Simulation summary

Crystal & Symmetry & Theory & Remark & Result & expt. \\
\hline
rhombohedral CaGeIn$_{4}$S$_{8}$ & R3m & DFT (r2SCAN) & without LO-TO splitting & maximum zone-center phonon frequency (no LO-TO splitting) 355 cm^-1 & - \\
Cu2SiO4 & I-42d & r2SCAN+D4 & - & net magnetization 0.29 μB/atom & - \\
monoclinic Ti$_{8}$ZnC$_{4}$ & C2/m & DFT (r2SCAN) & - & free-carrier plasma frequency 2.60 eV; √⟨v_F²⟩ 2.46 ×10⁵ m/s; interconnect figure of merit ρλ 19.1 ×10⁻¹⁶ Ω m²; lowest plasma frequency ω$_{p}$ 2.14 eV; largest intraband plasma frequency 3.33 eV; ρ × λ (best axis) 12.4 ×10⁻¹⁶ Ω m² & - \\
monoclinic Ba$_{3}$Zn$_{2}$In$_{4}$ & C2/m & DFT (r2SCAN) & - & wavelength of the reflectance dip 470 nm; dip reflectivity R$_{dip}$ 49 % & - \\
orthorhombic MnVO$_{3}$ & Cmcm & r2SCAN+U & - & principal EFG component V$_{zz}$ at the Mn site 1.38 ×10²¹ V/m²; EFG asymmetry parameter η at the Mn site 0.80; abs(C$_{Q}$) for Mn 11.0 MHz; highest zero-field quadrupole resonance frequency of the Mn nuclei 3.01 MHz; principal EFG component V$_{zz}$ at the V site 7.73 ×10²¹ V/m²; EFG asymmetry parameter η at the V site 0.06 & - \\
hexagonal Th$_{2}$PtAs$_{2}$ (10$\bar{1}$2) & P6$_{3}$/mmc & r2SCAN+rVV10 & - & E$_{surf}$ 1.47 J m-2 & - \\
Au3AsTe4 & Pmn21 & r2SCAN+rVV10 & - & ρ$_{calc}$ 8.04 g cm⁻³; E$_{compound}$ − E$_{competing}$ phases 145 meV per atom; cohesion energy 2.95 eV atom⁻¹ & - \\
tetragonal perovskite BaTiO$_{3}$ & - & DFT (r2SCAN) & - & formation energy per atom -3.42 eV atom⁻¹ & formation enthalpy = -1653 kJ/mol, or -3.4266 eV/atom (298 K) \\